Q: What does r2SCAN, from the Fermi surface give for Co5Ga3 [Cmmm]?
A: The mean plasma frequency is 4.76 eV.

Task: estimate the r2SCAN, from the Fermi surface result for Au4CaMg2 [I4/mmm].
Answer: mean plasma frequency 5.44 eV